| Formula | Symmetry | Theory | Remark | Result |
|---|---|---|---|---|
| orthorhombic MnTi2SbO8 | Cmmm, orthorhombic | r²SCAN+U | - | magnetic moment per formula unit 0.00 μB |
| tetragonal NiScSe | I4/mmm, tetragonal | r²SCAN+rVV10 | - | net magnetic moment 0.00 μB/formula unit |
| orthorhombic RbLiHfSe3 | Cmcm, orthorhombic | r²SCAN+rVV10 | - | magnetic moment per formula unit 0.00 μB |
| C-type lutetium pyrosilicate | - | r2SCAN meta-GGA | - | magnetic moment per formula unit 0.00 μB |
| trigonal Hf2SeS3 | P-3m1, trigonal | rev-vdW-DF2 | - | net moment per formula unit 0.00 μB |
| tetragonal Ta4OsFe3 | P4/mmm, tetragonal | AM05 | another spin order may be lower | net moment per formula unit 3.46 μB |
| cubic FeCo2Zn | Fm-3m, cubic | SCAN | - | net magnetic moment per formula unit 5.55 μB |
| Sc2AsSe | P63/mmc | r2SCAN meta-GGA | - | total magnetic moment per formula unit 0.00 μB |
| orthorhombic LiFeH4 | Cmmm, orthorhombic | WC | another spin order may be lower | net magnetic moment per formula unit 1.67 μB |
| ZnFe2Al2O7 | C2/c | PBE+U | - | magnetic moment 0.00 μB/formula unit |
| orthorhombic SbTeBr | Pnma, orthorhombic | r²SCAN+rVV10 | - | net moment 0.00 μB per formula unit |
| orthorhombic Pd6Au5Ge | Immm, orthorhombic | r2SCAN meta-GGA | - | magnetic moment 0.00 μB/formula unit |
| rhombohedral Cu2Ni3S4 | R3m, rhombohedral | r²SCAN+rVV10 | - | total magnetic moment per formula unit 0.00 μB |
| monoclinic SrBiO3 | - | HSE06 hybrid DFT | - | net moment per formula unit 0.00 μB |
| Heusler NbCo2Al | - | DFT-LDA | - | net magnetic moment per formula unit 1.75 μB |
| tetragonal RbMn2Be2P3 | P4mm, tetragonal | r²SCAN+rVV10 | - | total magnetic moment 0.00 μB/formula unit |
| LiNbV2O8 | Pmmn | PBE+U | - | net magnetic moment 0.00 μB/formula unit |
| orthorhombic Li3CuO2 | Ibam, orthorhombic | r2SCAN meta-GGA | - | total spin moment 0.00 μB/formula unit |
| hexagonal ScAuGe | P6_3mc, hexagonal | r2SCAN meta-GGA | - | magnetic moment 0.00 μB/formula unit |
| Co3(BO3)2 | Pnnm | r2SCAN meta-GGA | - | total magnetic moment per formula unit 0.00 μB |
| trigonal InCdTiCl6 | P312, trigonal | HSEsol | another spin order may be lower | total spin moment 1.00 μB per formula unit |
| tetragonal Ba2MoO4 | I4/mmm, tetragonal | r²SCAN+rVV10 | - | total spin moment per formula unit 0.00 μB |
| Ca2In2SeS4 | P-3m1 | rev-vdW-DF2 | - | magnetic moment 0.00 μB/formula unit |
| tetragonal Th3GeO4 | P4/mmm, tetragonal | r2SCAN meta-GGA | - | magnetic moment per formula unit 0.00 μB |